optB88-vdW run on GaO2SY (P4mm, No. 99) finished: cell volume V = 79.77 Å³, number of formula units Z = 1, volume per atom = 15.95 Å³
RPBE run on scandium aluminum nitride ScAlN2 (R3m, No. 160) finished: cell volume V (hexagonal axes) = 154.1 Å³, number of formula units Z = 3, volume per atom = 12.84 Å³
SevenNet-l3i5 (machine-learned potential) run on C5Si3TaZr (Cm, No. 8) finished: cell volume V (20 atoms) = 245.4 Å³
rVV10 run on NbS2Te2W (P3m1, No. 156) finished: cell volume V = 139.6 Å³, number of atoms in the cell = 6
optPBE-vdW run on TiHf3S5Se3 (P3m1) finished: cell volume V = 285.9 Å³, number of formula units Z = 1
DFT (r2SCAN) run on HfNb2Mo8 intermetallic (C2/m, No. 12) finished: cell volume V = 361.2 Å³, number of atoms in the cell = 22, volume per atom = 16.42 Å³
PET-MAD-S 1.6 (machine-learned potential) run on LaAg2Al2 (I4/mmm) (remark: doubtful: it relaxed to a cell whose proportions differ from the given one's by over 8%) finished: cell volume V (Z = 2) = 212.1 Å³
MACE-MPA-0 (machine-learned potential) run on Ni2In2Sb (P-3m1) finished: cell volume V = 92.81 Å³, number of atoms in the cell = 5, volume per atom = 18.56 Å³
MACE-MPA-0+D3(BJ) (machine-learned potential) run on yttrium indium gallium oxide YIn2GaO6 (R3, No. 146) finished: cell volume V (hexagonal axes) = 375.0 Å³, number of formula units Z = 3
DFT (r2SCAN) run on SrCuAu2 (R-3m) finished: cell volume V (hexagonal axes, 12 atoms) = 271.8 Å³
DFT-PBE run on CuNiSn intermetallic (I4/mmm, No. 139) finished: cell volume V = 182.0 Å³, number of formula units Z = 4
hybrid DFT (HSE06) run on NbTa8 intermetallic (I4/mmm, No. 139) finished: cell volume V (18 atoms) = 325.5 Å³, volume per atom = 18.08 Å³
DFT-PBE run on tetragonal CsO2 (I4/mmm) finished: cell volume V (Z = 2) = 147.1 Å³
hybrid DFT (HSE06) run on F9O7Sb5 (P1, No. 1) finished: cell volume V = 334.3 Å³, number of atoms in the cell = 21
AM05 run on MgV2O6 (magnesium metavanadate) (C2/m, No. 12) (remark: doubtful: this method may have relaxed the cell to another structure than the given one) finished: cell volume V = 243.0 Å³, number of formula units Z = 2
DFT-PBE run on FeSi-type cobalt monosilicide finished: cell volume V (Z = 4) = 86.87 Å³